CdInAsS in R3m (at 300 K) was studied in r2SCAN+rVV10, where its lattice thermal conductivity within one 100 nm grain (a) equals 5.7 W/(m K), its lattice thermal conductivity within one 100 nm grain (b) equals 5.7 W/(m K) and its lattice thermal conductivity within one 100 nm grain (c) equals 4.7 W/(m K). Within r²SCAN, Sr5Ga2N4 in Cmce (absolute temperature 600 K) is found to have a lattice thermal conductivity within one 100 nm grain (a) of 1.2 W/(m K), a lattice thermal conductivity within one 100 nm grain (b) of 1.2 W/(m K) and a lattice thermal conductivity within one 100 nm grain (c) of 0.82 W/(m K). Within r2SCAN+rVV10, BiScTe3 in R3m (absolute temperature 600 K) is found to have a lattice thermal conductivity within one 100 nm grain (a) of 1.2 W/(m K), a lattice thermal conductivity within one 100 nm grain (b) of 1.2 W/(m K) and a lattice thermal conductivity within one 100 nm grain (c) of 0.27 W/(m K). Within r²SCAN, Y4Zr3O12 in P1 (absolute temperature 300 K) is found to have a lattice thermal conductivity within one 100 nm grain (a) of 2.5 W/(m K), a lattice thermal conductivity within one 100 nm grain (b) of 2.2 W/(m K) and a lattice thermal conductivity within one 100 nm grain (c) of 2.3 W/(m K). Within r²SCAN, CaPdP2O7 in Imma (absolute temperature 300 K) is found to have a lattice thermal conductivity within one 100 nm grain (a) of 3.2 W/(m K), a lattice thermal conductivity within one 100 nm grain (b) of 2.5 W/(m K) and a lattice thermal conductivity within one 100 nm grain (c) of 3.0 W/(m K). Within r2SCAN+U, Mg2NiNb2O8 in C2/c (absolute temperature 600 K) is found to have a lattice thermal conductivity within one 100 nm grain (a) of 2.3 W/(m K), a lattice thermal conductivity within one 100 nm grain (b) of 2.8 W/(m K) and a lattice thermal conductivity within one 100 nm grain (c) of 3.3 W/(m K). Within r2SCAN+U, Al2V2O7 in C2/c (absolute temperature 600 K) is found to have a lattice thermal conductivity within one 100 nm grain (a) of 3.0 W/(m K), a lattice thermal conductivity within one 100 nm grain (b) of 2.8 W/(m K) and a lattice thermal conductivity within one 100 nm grain (c) of 2.7 W/(m K).